DFT results

Compound  Symmetry  Theory  Enthalpy of formation [eV/atom]
Li2AgAsO4  I-42m  DFT-r2SCAN  -1.62